Q: What does r2SCAN meta-GGA give for ZnCuLa (P-6m2)?
A: The density is 6.86 g/cm³, the energy above competing phases is 20 meV/atom, the cohesive energy is 3.38 eV/atom and the states at Fermi level is 0.78 per eV per atom.

Q: What does r2SCAN meta-GGA give for ScNi4P2 (P42/mnm)?
A: The density is 6.74 g/cm³, the energy above competing phases is -53 meV/atom, the cohesive energy is 5.06 eV/atom and the states at Fermi level is 0.68 per eV per atom.

Q: What does DFT (PBE) give for Ag3Cs3As2 (R-3m)?
A: The density is 5.22 g/cm³, the energy above competing phases is -60 meV/atom and the cohesive energy is 2.32 eV/atom.

Task: estimate the r2SCAN meta-GGA result for LaRu2Al2B (P4/mmm).
Answer: density 6.68 g/cm³, energy above competing phases -29 meV/atom, cohesive energy 5.67 eV/atom and states at Fermi level 0.32 per eV per atom

Task: estimate the r2SCAN+U result for NaCuNiF6 (P-31c).
Answer: density 3.91 g/cm³ and energy above competing phases -6 meV/atom

Task: estimate the r2SCAN+rVV10 result for ordered Ba0.5Ca0.5Te (R-3m).
Answer: density 4.82 g/cm³, energy above competing phases 25 meV/atom and cohesive energy 4.36 eV/atom

Task: estimate the r2SCAN+rVV10 result for PbSbO2Br (Cmcm).
Answer: density 7.45 g/cm³, energy above competing phases -64 meV/atom and cohesive energy 4.01 eV/atom

Task: estimate the r2SCAN meta-GGA result for LaNiGa (P-62m).
Answer: density 7.53 g/cm³, energy above competing phases 64 meV/atom, cohesive energy 4.36 eV/atom and states at Fermi level 0.76 per eV per atom

Q: What does r2SCAN meta-GGA give for BiThAs (P4/nmm)?
A: The density is 10.11 g/cm³, the energy above competing phases is 51 meV/atom, the cohesive energy is 4.71 eV/atom and the states at Fermi level is 0.24 per eV per atom.

Q: What does r2SCAN+rVV10 give for PdLi2Te (Fm-3m)?
A: The density is 6.35 g/cm³, the energy above competing phases is 244 meV/atom, the cohesive energy is 3.19 eV/atom and the states at Fermi level is 0.30 per eV per atom.

Task: estimate the r2SCAN+rVV10 result for Zr2NaH3O3 (R3m).
Answer: density 4.21 g/cm³, energy above competing phases 112 meV/atom and cohesive energy 5.15 eV/atom

Task: estimate the r2SCAN meta-GGA result for TiPb3O6 (Cm).
Answer: density 8.45 g/cm³, energy above competing phases 46 meV/atom and cohesive energy 4.80 eV/atom

Q: What does r2SCAN+rVV10 give for GeAs (C2)?
A: The density is 5.31 g/cm³, the energy above competing phases is 116 meV/atom, the cohesive energy is 3.50 eV/atom and the states at Fermi level is 0.29 per eV per atom.
Measurements on GeAs (tetragonal high-pressure phase (distorted NaCl), quenched, I4mm) find a density of 6.1 g/cm³ (X-ray density).

Task: estimate the r2SCAN meta-GGA result for BeB2O4 (I-42d).
Answer: density 3.43 g/cm³ and cohesive energy 6.52 eV/atom

Q: What does r2SCAN+rVV10 give for BeCuK2Cl6 (P2_1/m)?
A: The density is 2.44 g/cm³ and the cohesive energy is 3.47 eV/atom.

Task: estimate the r2SCAN meta-GGA result for RbSbClF3 (I-42m).
Answer: density 3.80 g/cm³, energy above competing phases -3 meV/atom and cohesive energy 3.65 eV/atom

Q: What does DFT (PBEsol) give for Tl5Te2Br (I4/mcm)?
A: The density is 8.87 g/cm³ and the states at Fermi level is 0.02 per eV per atom.

Task: estimate the r2SCAN meta-GGA result for Lu4N2S3 (C2/m).
Answer: density 7.73 g/cm³, energy above competing phases 15 meV/atom and cohesive energy 6.17 eV/atom

Task: estimate the r2SCAN meta-GGA result for KCuS (Pnma).
Answer: density 2.49 g/cm³, energy above competing phases 12 meV/atom and cohesive energy 3.42 eV/atom

Task: estimate the DFT (PBE) result for Ti2VIr3Ga3 (P63/mcm).
Answer: density 11.71 g/cm³, energy above competing phases 34 meV/atom, cohesive energy 5.67 eV/atom and states at Fermi level 0.56 per eV per atom

Q: What does r2SCAN+U give for MoScO3 (R3c)?
A: The density is 5.27 g/cm³ and the energy above competing phases is 28 meV/atom.

Q: What does r2SCAN meta-GGA give for PdPtAu2 (R-3m)?
A: The density is 17.79 g/cm³, the cohesive energy is 4.18 eV/atom and the states at Fermi level is 0.52 per eV per atom.

Task: estimate the r2SCAN meta-GGA result for RhNaGe (I4/mmm).
Answer: density 5.65 g/cm³, energy above competing phases 239 meV/atom, cohesive energy 3.76 eV/atom and states at Fermi level 0.56 per eV per atom

Task: estimate the r2SCAN+rVV10 result for MoK2Br4F2 (I4/mmm).
Answer: density 3.75 g/cm³, energy above competing phases 66 meV/atom and cohesive energy 3.52 eV/atom